Compound & Space group & Method & Volume [Å³ per atom] \\
\hline
Hf$_4$SO$_7$ & P1 & SevenNet-l3i5 (machine-learned potential) & 12.2 \\